Computed values

Within optB88-vdW, BaPdGe3 in I4mm (under uniaxial strain of -1% in the [110] direction) is found to have a volume of 23 Å3/atom.

Within r²SCAN, Ti2MoMn3 in P4/mmm is found to have a main component Vzz of the EFG tensor at Ti of -0.05 ×10²¹ V/m², a titanium electric field gradient (EFG) asymmetry parameter of 0.00, a Ti quadrupolar coupling constant CQ (absolute value) of 0.288 MHz, a position of the highest-frequency peak in the titanium NQR spectrum of 0.062 MHz, a main component Vzz of the EFG tensor at Mo of 0.53 ×10²¹ V/m² and a molybdenum electric field gradient (EFG) asymmetry parameter of 0.00.

Ti4AgIn5 in P4/mmm was studied in r²SCAN, where its incompressibility equals 90 GPa.

Within r²SCAN with HSE06 band edges, NbTi deposited on amorphous SiO2 (remark: a learned potential made the glass; doubtful) is found to have a p-type Schottky barrier of 5.305 eV.

Within r²SCAN, KAlO2 in Pbca is found to have a splitting of the top two valence bands of 0.00 eV.

Within r²SCAN, LiLaNp2O8 in Cmmm is found to have a ΔE_hull of 55 meV atom⁻¹, a cohesive energy of 6.15 eV/atom, a volumetric mass density of 7.03 g/cm^3 and an E_form (SOC) of -3.115 eV/atom.

Within TM, V2Ru2CoNiPt2 in Pmmm (periodic 1/1 multilayer) is found to have a calculated bandgap energy of 0.0 eV.

Within r²SCAN, Ba3MgSb2O9 in P-3m1 is found to have an average QTAIM atomic volume of Ba of 21.2 Å^3, an average QTAIM atomic volume of Mg of 4.7 Å^3, an average QTAIM atomic volume of Sb of 8.9 Å^3 and an average QTAIM atomic volume of O of 13.2 Å^3.

Lu2MoFe3 in R-3m (double counting: fixed, bands: r2scan, kelvin: 600) was studied in r²SCAN+DMFT at 600 K with a fixed double counting, paramagnetic, where its PM-state E_gap (DMFT) equals 0.0 eV, its DMFT long-time local moment along one axis in the paramagnetic state, maximum over sites equals 0.55 μ_B and its largest instantaneous local magnetic moment along one axis from DMFT equals 1.85 μ_B.

Within r²SCAN, Y2CuS in Cmcm is found to have an E_form of -1.3 eV/atom.

stannite Cu2CdGeS4 was studied in HSE06 with spin–orbit coupling, where its thermopower of the undoped material at 900 K assuming DOS-proportional scattering equals -878 μV/K.

Sn3Se2S2 in C2/m was studied in r²SCAN+rVV10 and r²SCAN, where its position of the strongest Raman peak equals 285 1/cm, its percentage contribution of the strongest mode to the total integrated Raman intensity equals 27, its Raman efficiency of the strongest peak equals 9300 ×10⁻⁹ per cm per sr, its total Raman scattering efficiency equals 34000 ×10⁻⁹ per cm per sr and its average electronic contribution to the dielectric constant equals 8.33.

Within HSE06, corundum-type In2O3 in R-3c (+6.75% shear strain between [1-100] and [11-20]) (remark: doubtful) is found to have a harmonic average of the effective mass of holes over crystal directions of 1.516 m_e.

Within r²SCAN+rVV10, Sc2SbTe3 in Cm is found to have an E_form of -1.2 eV/atom.

Within r²SCAN+U, a neutral oxygen monovacancy in FeGa2(PO4)3 in C2 (O-rich) is found to have a formation energy of 4.3 eV.

Hf4SnPN2 in P-6m2 was studied in r²SCAN, where its product of resistivity and electron mean free path along the least favourable axis equals 41.4 ×10⁻¹⁶ Ω m².

BaTiF6 (11-20) with an Ag2GeS3 (100) overlayer was studied in r²SCAN+rVV10, where its work per unit area to separate the interface into two free surfaces equals 0.20 J/m², its minimum atom–atom distance between film and substrate equals 2.72 angstrom and its interface dipole potential step ΔV equals 0.05 eV.

Within r²SCAN, NiZn4(1 1 0) surface in I4/m (outermost layer Zn, subsurface Zn and Ni) is found to have a tensile surface stress τ averaged over in-plane directions of 0.1 N/m.

Within r²SCAN, NdNpO4 in R-3m is found to have a volume of 13 Å3/atom.

AcAlS3 in Pnma was studied in HSE06, where its calculated minimum vertical gap between the valence and conduction bands equals 1.68 eV.

Sc5NiZn4 in P4/mmm was studied in r²SCAN, where its Re εr at 633 nm wavelength equals 1.3 and its imaginary permittivity ε″ at 633 nm equals 13.

SrLa2SnO6 in R3 was studied in r²SCAN, where its per-atom electron population of the occupied Sn(5p) states equals 0.9, its centre of gravity of the occupied Sn 5p states with respect to the top of the valence band equals -3.02 eV, its per-atom electron population of the occupied O(2p) states equals 5.0 and its centre of gravity of the occupied O 2p states with respect to the top of the valence band equals -1.31 eV.

Within r²SCAN and r²SCAN+rVV10, MgHgTe2 in I-42d is found to have an electronic part of the relative permittivity (εel) of 7.62, an ionic part of the relative permittivity of 5.18, a refractive index (RI) of 2.76, a birefringence of 0.022, a below-bandgap Fresnel reflectance of 0.219 and an electronic dipole polarizability of 22.4 Å³ per formula unit.

A substitutional gallium impurity at the gold site in In2Au2Sn in P-3m1 (1 out of 12) was studied in MS-B86bl, where its average DOS within approximately ±0.4 eV of the Fermi level equals 0.411 states/eV per atom.

Within r²SCAN-L, B11 ZrAg in P4/nmm is found to have an E_form of -0.1 eV/atom.

ScCr2Te4 in C2/m was studied in r²SCAN+rVV10, where its E_form equals -0.8 eV/atom.

CaPdSn6 in Amm2 was studied in r²SCAN, where its ħω_p equals 5.06 eV, its root-mean-square Fermi velocity equals 7.80 ×10⁵ m/s, its product of electrical resistivity ρ and carrier mean free path λ equals 16.0 ×10⁻¹⁶ Ω m², its minimum plasma frequency equals 4.12 eV, its max. plasma freq. equals 5.80 eV and its ρ × λ (best axis) equals 12.7 ×10⁻¹⁶ Ω m².

BaMg2PtGa in I4mm was studied in r²SCAN, where its ħω_p equals 4.32 eV, its root-mean-square Fermi velocity equals 4.58 ×10⁵ m/s, its product of electrical resistivity ρ and carrier mean free path λ equals 14.5 ×10⁻¹⁶ Ω m², its minimum plasma frequency equals 4.17 eV, its max. plasma freq. equals 4.60 eV and its ρ × λ (best axis) equals 13.6 ×10⁻¹⁶ Ω m².

Within r²SCAN, MgZrNi4 in F-43m is found to have a Zr 4d partial density of states at the Fermi level per eV per Zr atom of 0.36 and a Ni 3d partial density of states at the Fermi level per eV per Ni atom of 0.49.

Within r²SCAN+U, LaCr(PO4)2 in P-3 is found to have an rms displacement of La along c at 298 K of 0.067 angstrom, an rms displacement of La perpendicular to c at 298 K of 0.112 angstrom, an rms displacement of Cr along c at 298 K of 0.062 angstrom, an rms displacement of Cr perpendicular to c at 298 K of 0.061 angstrom, an rms displacement of P along c at 298 K of 0.068 angstrom and an rms displacement of P perpendicular to c at 298 K of 0.064 angstrom.

A 2D sheet of Mo2S2SeTe in Pm (4 layers thick) was studied in r²SCAN+D3(BJ), where its cleaving energy equals 0.5 J/m².

Within r²SCAN, Ta4Rh5Zn in P4/mmm is found to have a C11 of 337 GPa, a C12 of 173 GPa, a C13 of 196 GPa, a C33 of 345 GPa, a C44 of 107 GPa and a C66 of 51.7 GPa.